DFT results

PET-OMat-S (machine-learned potential) gives In4Cu4Pd4Ti2ZrHf (I-42m) a volume of the unit cell of 535.0 Å³ and a number of atoms in the cell of 32.

r²SCAN predicts that Sn3PtSr (I4mm) has a volume of the unit cell (Z = 2) of 262.9 Å³ and a volume per atom of 26.29 Å³.

r²SCAN gives CuNiCr4Se8 (F-43m) a volume of the unit cell of 1113 Å³ and a number of atoms in the cell of 56.

r²SCAN gives TiO2 (Cm) a volume of the unit cell of 488.5 Å³, a number of formula units Z of 14 and a volume per atom of 11.63 Å³.